Simulation summary

Task: estimate the r2SCAN+D3(BJ) result for an isolated sheet of trigonal CdI2 in #164 (1 ML).
Answer: energy of cleavage 0.20 J/m²

Task: estimate the HSE result for interfacial indium impurity on silicon lattice sites, Sc3Si5(11-20) on Si(001) (incorporated dose: 1.12x10^14 at/cm2) (remark: the reference site may not be converged; an idealized interface; the same calculation in r2SCAN failed its lab check).
Answer: interface segregation energy E_seg with respect to bulk Si -1.14 eV, E_seg (relative to bulk Sc3Si5) 0.11 eV and E(impurity in Sc3Si5) − E(impurity in Si) -1.25 eV

Q: What does HSE06 + SOC give for hole transport in cation-ordered wurtzite WZn3N4?
A: The absolute Seebeck coefficient S(T = 900 K) at doping level N = 1e+18 cm⁻³ is 725 μV/K, the absolute Seebeck coefficient S(T = 900 K) at doping level N = 1e+19 cm⁻³ is 527 μV/K, the absolute Seebeck coefficient S(T = 900 K) at doping level N = 1e+20 cm⁻³ is 334 μV/K and the absolute Seebeck coefficient S(T = 900 K) at doping level N = 1e+21 cm⁻³ is 168 μV/K.

Q: What does r2SCAN+rVV10 give for monoclinic Sc2CeTl3S6 in #12?
A: The Ce local moment is 0.99 μ_B.